DFT results

crystal	space group	functional	result
MgMnS<sub>2</sub>	#115	r2SCAN+rVV10	cell volume V (Z = 1) 87.18 Å³
iodine trifluoride	#63	r2SCAN+rVV10	unit cell volume (16 atoms) 269.1 Å³; volume per atom 16.82 Å³
double perovskite LiLa<sub>2</sub>MoO<sub>6</sub>	-	HSE06 hybrid DFT	unit cell volume 251.8 Å³; number of atoms in the cell 20
ordered Cd<sub>0.75</sub>Zn<sub>0.25</sub>Se	#156	DFT (PBEsol)	cell volume V (8 atoms) 213.2 Å³
In	Fm-3m	PET-MAD-S 1.6 (machine-learned potential)	cell volume V 104.0 Å³; number of atoms in the cell 4
HfZrO4	I41/a	r2SCAN meta-GGA	unit-cell volume (24 atoms) 266.9 Å³
B2 VRu	Pm-3m	r2SCAN meta-GGA	unit cell volume (2 atoms) 26.74 Å³
In<sub>3</sub>AlP<sub>3</sub>Bi	#160	DFT-LDA	unit-cell volume (hexagonal axes, Z = 3) 629.4 Å³
vanadium aluminum carbide MAX phase	-	r2SCAN meta-GGA	cell volume V 94.62 Å³; number of formula units Z 2; volume per atom 11.83 Å³
ScZrNiPt	#216	r2SCAN meta-GGA	conventional cell volume (16 atoms) 275.4 Å³; volume per atom 17.21 Å³
BaPtO2	Cmcm, no. 63	r2SCAN meta-GGA	unit cell volume (Z = 4) 310.1 Å³
Ba<sub>2</sub>Ca<sub>2</sub>SiGeS<sub>8</sub>	#6	rev-vdW-DF2	unit-cell volume 349.1 Å³; number of formula units Z 1
BaCa2Mg	P4/mmm	r2SCAN-L	unit-cell volume (4 atoms) 164.7 Å³; volume per atom 41.19 Å³
SnIrO4	I41md	DFT (PBEsol)	conventional cell volume (24 atoms) 274.7 Å³; volume per atom 11.45 Å³
NaCoGe<sub>2</sub>O<sub>6</sub>	#15	r2SCAN+rVV10	cell volume V (Z = 4) 426.8 Å³
SrMgCu<sub>2</sub>As<sub>2</sub>	#164	r2SCAN meta-GGA	unit cell volume 114.6 Å³; number of atoms in the cell 6; volume per atom 19.10 Å³
SrMo2O5(SeO3)2	P-1	r2SCAN+rVV10	unit cell volume 463.7 Å³; number of atoms in the cell 32
Zr2As3Se	P4/nmm	r2SCAN meta-GGA	unit cell volume 234.7 Å³; number of atoms in the cell 12; volume per atom 19.56 Å³
Mg<sub>4</sub>HfPd<sub>4</sub>Al	#65	r2SCAN meta-GGA	cell volume V (20 atoms) 338.4 Å³
Ag<sub>2</sub>AuSn	#225	SevenNet-0 (machine-learned potential)	unit cell volume 315.6 Å³; number of formula units Z 4
Cs<sub>2</sub>ZnSn<sub>3</sub>Se<sub>8</sub>	#19	r2SCANh	unit cell volume (56 atoms) 1919 Å³
BiCuP<sub>2</sub>Se<sub>6</sub>	#148	r2SCAN+rVV10	unit cell volume (hexagonal axes, 60 atoms) 1513 Å³
TaRuRh<sub>2</sub>	#123	HSE06 hybrid DFT	unit-cell volume 57.03 Å³; number of formula units Z 1
YNiGe	Pnma	DFT (PBE)	unit cell volume (Z = 4) 213.5 Å³